PW91 run on InGaSe2 (P4/mmm) finished: volume of the conventional unit cell = 96.92 Å³, number of formula units Z = 1
r2SCAN run on Li2RuO3 (C2/m) finished: volume of the conventional unit cell (24 atoms) = 208.8 Å³
EAM (force field) run on AlPb (P4/mmm) finished: volume of the conventional unit cell = 49.12 Å³, number of atoms in the cell = 2, volume per atom = 24.56 Å³
r2SCAN run on Na3PaPu2N6 (C2/m) finished: volume of the conventional unit cell (Z = 2) = 359.5 Å³, volume per atom = 14.98 Å³
PET-OMAD-S (machine-learned potential) run on MgHfIrAl (F-43m) finished: volume of the conventional unit cell (16 atoms) = 260.0 Å³
r2SCAN run on Li3Pt2P (I41/amd) finished: volume of the conventional unit cell = 303.8 Å³, number of formula units Z = 4
PBEsol run on SrCu5 (F-43m) finished: volume of the conventional unit cell (Z = 4) = 356.9 Å³
PET-OMat-S (machine-learned potential) run on RuCu4Au4 (I4/mmm) (remark: doubtful: it relaxed to a cell whose proportions differ from the given one's by over 8%) finished: volume of the conventional unit cell = 269.8 Å³, number of atoms in the cell = 18
PBEsol+U run on Zn2ZrO4 (Imma) finished: volume of the conventional unit cell = 331.1 Å³, number of atoms in the cell = 28, volume per atom = 11.83 Å³
r2SCAN run on CrPd12Bi3 (P4/mmm) finished: volume of the conventional unit cell (16 atoms) = 266.1 Å³, volume per atom = 16.63 Å³
r2SCAN run on Ba16Ga6O (C2) finished: volume of the conventional unit cell (46 atoms) = 1951 Å³
PBEsol run on TaAl (Cmcm) finished: volume of the conventional unit cell (8 atoms) = 130.9 Å³
r2SCAN run on NaLi5As2 (P4/mmm) finished: volume of the conventional unit cell = 122.6 Å³, number of formula units Z = 1
r2SCAN+rVV10 run on K3AgTe2 (Ibam) finished: volume of the conventional unit cell (Z = 4) = 1002 Å³
PBEsol run on Mg4RhPdGe2 (P-6m2) finished: volume of the conventional unit cell = 138.7 Å³, number of atoms in the cell = 8
LDA run on In3Al2GaSb6 (P31m) finished: volume of the conventional unit cell (12 atoms) = 370.3 Å³
r2SCAN+rVV10 run on Zr2AtBr5 (Amm2) finished: volume of the conventional unit cell (16 atoms) = 526.6 Å³
r2SCAN run on sodium magnesium orthophosphate (P21/c) finished: volume of the conventional unit cell = 386.7 Å³, number of atoms in the cell = 28, volume per atom = 13.81 Å³
PBEsol run on InGaPSb (R3m) finished: volume of the conventional unit cell (hexagonal axes) = 322.7 Å³, number of atoms in the cell = 12, volume per atom = 26.89 Å³
LDA run on In2AlPTe3 (Cm) finished: volume of the conventional unit cell (Z = 2) = 414.5 Å³, volume per atom = 29.61 Å³
PBEsol run on Zr2TiHfN4 (I4/mmm) finished: volume of the conventional unit cell = 178.7 Å³, number of formula units Z = 2
r2SCAN+rVV10 run on MgHgCd2Se4 (I-42m) finished: volume of the conventional unit cell = 446.4 Å³, number of formula units Z = 2
HSEsol+SOC run on InGa2BAs4 (Cm) finished: volume of the conventional unit cell = 337.1 Å³, number of formula units Z = 2
r2SCAN run on Ta2Te3 (P21/m) finished: volume of the conventional unit cell = 277.5 Å³, number of formula units Z = 2